{"compound": "Co2 Cu2 Nb1 Ti1", "space_group": "P-3m1", "method": "DFT-r2SCAN", "N(E) within ~0.4 eV of EF [states/eV per atom]": 0.912}
{"compound": "F3 La1", "space_group": "P63/mmc", "method": "DFT-r2SCAN", "electronic part of the relative permittivity (εel)": 2.76, "ionic permittivity": 13.6, "refractive index n": 1.66, "Δn": 0.009, "optical reflectivity at photon energies below Eg": 0.062, "αe [Å³ per formula unit]": 4.86, "observed": "F3 La1 (P-3c1): refractive index 1.615 (single crystal, at 442 nm, 300 K)"}
{"compound": "Cd2 O4 Si1", "space_group": "Pnma", "method": "DFT-HSE06", "formation energy [eV per atom]": -1.92}
{"compound": "Fm-3m PbSe(110) on F-43m ZnS(110)", "method": "r2SCAN+rVV10 with HSE06 band edges", "valence band discontinuity ΔEv (positive if higher in the film) [eV]": 1.22, "conduction band discontinuity ΔEc (positive if higher in the film) [eV]": -1.88}
{"compound": "Ag1 Au1 Se2", "space_group": "P21/c", "method": "DFT-r2SCAN", "plasma energy [eV]": 2.05, "RMS Fermi velocity [×10⁵ m/s]": 3.87, "interconnect figure of merit ρλ [×10⁻¹⁶ Ω m²]": 48.4, "min. plasma freq. [eV]": 1.19, "largest principal plasma frequency [eV]": 3.09, "best-axis ρλ [×10⁻¹⁶ Ω m²]": 22.6}
{"compound": "Ge2 Mg1 Sc2", "space_group": "P4/mbm", "system": "applied [001]–[110] shear of +1.5%", "method": "DFT-PBEsol", "N(E) within ~0.2 eV of EF [states/eV per atom]": 0.347, "ΔE vs. the undeformed cell [meV/atom]": 1.087, "shear stress τ [GPa]": 1.233}
{"compound": "Ag4 Ga1 In3 O8", "space_group": "P-3m1", "method": "PET-MAD-S 1.6 (machine-learned potential)", "remark": "without LO-TO splitting", "maximum zone-center phonon frequency (no LO-TO splitting) [cm^-1]": 643}
{"compound": "CeCoGa5", "space_group": "P4/mmm", "method": "DFT-r2SCAN", "plasma energy [eV]": 3.13, "RMS Fermi velocity [×10⁵ m/s]": 3.64, "interconnect figure of merit ρλ [×10⁻¹⁶ Ω m²]": 20.2, "min. plasma freq. [eV]": 2.35, "largest principal plasma frequency [eV]": 3.46, "best-axis ρλ [×10⁻¹⁶ Ω m²]": 16.9}
{"compound": "RhF3", "space_group": "R-3c", "method": "DFT-r2SCAN", "remark": "without LO-TO splitting", "maximum zone-center phonon frequency (no LO-TO splitting) [cm^-1]": 565}
{"compound": "Ca4Si2O7F2", "space_group": "P21/c", "system": "interstitial F, in the growth that favours it most", "method": "r2SCAN with HSE06 band edges", "formation energy with the Fermi level at midgap [eV]": 0.64}
{"compound": "H4 Li3 Rh1", "space_group": "Cmcm", "system": "300 K", "method": "DFT-r2SCAN", "κph ∥ a [W m⁻¹ K⁻¹]": 3.0, "κ_lat (b axis) [W m⁻¹ K⁻¹]": 3.8, "lattice thermal conductivity along the c axis [W m⁻¹ K⁻¹]": 3.5}
{"compound": "triclinic WO3", "space_group": "P-1", "system": "interstitial Li, in the growth that favours it most", "method": "r2SCAN with HSE06 band edges", "formation energy in the +1 charge state with the Fermi level at the valence band maximum [eV]": -2.65, "formation energy in the 0 charge state with the Fermi level at the valence band maximum [eV]": 0.31}
{"compound": "dittmarite-type KMgPO4·H2O (110) surface", "system": "outermost layer H, subsurface O and O", "method": "DFT-r2SCAN", "occupied surface-state energy relative to the VBM [eV]": 0.52, "onset of empty surface states below the bulk CB edge [eV]": 0.34, "mean of the two principal surface stresses (tension positive) [N/m]": -0.2}
{"compound": "Au2 In5 Mg4", "space_group": "P2/m", "method": "DFT-r2SCAN", "ε2^inter(0.5 eV)": 179, "ε2^inter(0.75 eV)": 98, "ε2^inter(1 eV)": 60, "ε2^inter(1.25 eV)": 49, "ε2^inter(1.5 eV)": 32, "ε2^inter(2 eV)": 16}
{"compound": "Cr4Fe", "space_group": "C2/m", "method": "DFT-r2SCAN", "remark": "metallic, and in good metals electrons carry most of the heat", "Pugh's ratio B/G": 1.10, "P-wave velocity VP [km/s]": 6.37, "shear-wave speed cs [km/s]": 4.09, "Debye-averaged speed of sound [km/s]": 4.49, "Debye temperature [K]": 577, "minimum lattice thermal conductivity [W m⁻¹ K⁻¹]": 1.5}
{"compound": "LaPt3Al2", "space_group": "Cmcm", "method": "DFT-r2SCAN", "DOS at the Fermi level [per eV per atom]": 0.51}